At the r²SCAN level, the Ge_Y–V_O pair in cubic Y₂O₃ (space group Ia3̄) (remark: some electrons of Ge_Y(-3) may be the host's own) shows a binding energy for Ge_Y³⁻ + V_O⁰ ⇌ (Ge_Y-V_O)³⁻ (energy released on pairing) of 2.00 eV. According to r²SCAN, WCr (space group Cmmm) has a volume of 14 Å3/atom. According to HSE06, Al₅IrLa (space group P4/mmm) has an electronic density of states near the Fermi level (within about 0.2 eV) of 0.202 states/eV per atom. At the r²SCAN level, HfInSbO₆ (space group P3̄1c) (at 600 K) shows a phonon thermal conductivity in the a direction inside one 100 nm grain of 3.4 W/(m·K), a phonon thermal conductivity in the b direction inside one 100 nm grain of 3.4 W/(m·K) and a phonon thermal conductivity in the c direction inside one 100 nm grain of 3.0 W/(m·K).